Within SevenNet-0 (machine-learned potential), trigonal Hf3Mo2CrN6 (P3m1) (remark: not the ground state) is found to have a unit cell volume of 127.9 Å³, a number of atoms in the cell of 12 and a volume per atom of 10.66 Å³.

hexagonal SrV2Al9 (P6/mmm) was studied in PET-OMat-S (machine-learned potential), where its unit cell volume (Z = 1) equals 211.7 Å³.

Within SevenNet-l3i5 (machine-learned potential), orthorhombic YNiAl2 (Cmcm) is found to have a unit cell volume of 286.3 Å³ and a number of formula units Z of 4.

Within r2SCAN meta-GGA, monoclinic LiLa3Ta2O8F4 (C2/c) is found to have a unit cell volume (72 atoms) of 994.3 Å³.

K2NiF4-type Ba2RuO4 (I4/mmm) was studied in HSE06 hybrid DFT, where its unit cell volume (Z = 2) equals 208.5 Å³ and its volume per atom equals 14.89 Å³.

LuAcBe2Si2 (P63/mmc) was studied in r2SCAN meta-GGA, where its unit cell volume (Z = 2) equals 229.3 Å³.

BaZnAl2S5 (Pna21) was studied in r2SCAN meta-GGA, where its unit cell volume equals 869.0 Å³ and its number of atoms in the cell equals 36.

Within DFT (PBEsol), orthorhombic TaRuO4 (Cmmm) is found to have a unit cell volume of 132.6 Å³ and a number of formula units Z of 2.

Within r2SCAN meta-GGA, tetragonal FeRuRh2Ir4 (P4/mmm) is found to have a unit cell volume of 110.1 Å³ and a number of atoms in the cell of 8.

Within DFT (PBE), rhombohedral LiInS2 (R32) is found to have a unit cell volume (hexagonal axes, Z = 9) of 1051 Å³.

monoclinic LaSbTe3 (P2/m) was studied in r²SCAN+rVV10, where its unit cell volume (80 atoms) equals 2558 Å³.

TiFeCoSi (F-43m) was studied in DFT (PBEsol), where its unit cell volume equals 180.9 Å³ and its number of atoms in the cell equals 16.

orthorhombic MgFeF4 (Cmmm) was studied in DFT (PBEsol), where its unit cell volume (Z = 2) equals 137.2 Å³.

orthorhombic K2YF5 (Cmcm) was studied in r2SCAN meta-GGA, where its unit cell volume equals 704.3 Å³ and its number of atoms in the cell equals 32.

tetragonal Tl5Te2I (I4/mcm) was studied in r2SCAN meta-GGA, where its unit cell volume equals 1151 Å³ and its number of atoms in the cell equals 32.

L12 ScGa3 (Pm-3m) was studied in DFT (PBEsol), where its unit cell volume equals 66.37 Å³, its number of formula units Z equals 1 and its volume per atom equals 16.59 Å³.

Within DFT-LDA, hexagonal MoP (P-6m2) is found to have a unit cell volume (2 atoms) of 27.85 Å³.

monoclinic Ti6NbAl5 (P2/m) was studied in PET-MAD-S 1.6 (machine-learned potential), where its unit cell volume (Z = 1) equals 197.3 Å³ and its volume per atom equals 16.44 Å³.

hexagonal Na3Bi (P63/mmc) was studied in DFT (PBEsol), where its unit cell volume equals 244.1 Å³, its number of formula units Z equals 2 and its volume per atom equals 30.51 Å³.

Within r²SCAN+U, triclinic FeTcF6 (P-1) is found to have a unit cell volume of 105.1 Å³, a number of atoms in the cell of 8 and a volume per atom of 13.14 Å³.

Within r2SCAN meta-GGA, NiPdPt2 (P4/mmm) is found to have a unit cell volume of 56.68 Å³ and a number of formula units Z of 1.

rhombohedral Ca2NCl (R-3m) was studied in vdW-DF2, where its unit cell volume (hexagonal axes) equals 240.9 Å³ and its number of atoms in the cell equals 12.

CsNbO2F2 (P4/mmm) was studied in r²SCAN+rVV10, where its unit cell volume equals 100.4 Å³ and its number of atoms in the cell equals 6.

Within BEEF-vdW, L12 NbIr3 is found to have a unit cell volume (4 atoms) of 60.71 Å³ and a volume per atom of 15.18 Å³.

Zr4Co3RuSi4 (P-1) was studied in r²SCAN+rVV10, where its unit cell volume equals 179.3 Å³ and its number of atoms in the cell equals 12.

hexagonal Y2C (P63/mmc) was studied in MACE-MPA-0 (machine-learned potential), where its unit cell volume equals 139.0 Å³, its number of formula units Z equals 2 and its volume per atom equals 23.16 Å³.

Within r2SCAN meta-GGA, cubic SrSi2 is found to have a unit cell volume of 279.7 Å³, a number of formula units Z of 4 and a volume per atom of 23.30 Å³.

orthorhombic Cs2NiO3 (Cmcm) was studied in r²SCAN+U, where its unit cell volume equals 456.0 Å³ and its number of atoms in the cell equals 24.

Within PET-OMat-S (machine-learned potential), half-Heusler MnPtSn (F-43m) is found to have a unit cell volume of 239.6 Å³, a number of formula units Z of 4 and a volume per atom of 19.97 Å³.

Ni9Al2O12 (C2/m) was studied in r²SCAN+U, where its unit cell volume (Z = 2) equals 422.7 Å³ and its volume per atom equals 9.190 Å³.

Within DFT (PBEsol), tetragonal Co2NiIn3 (P4/mmm) is found to have a unit cell volume (Z = 1) of 88.25 Å³ and a volume per atom of 14.71 Å³.

Within r2SCAN meta-GGA, LiBeSi2P (P3m1) is found to have a unit cell volume of 76.15 Å³ and a number of atoms in the cell of 5.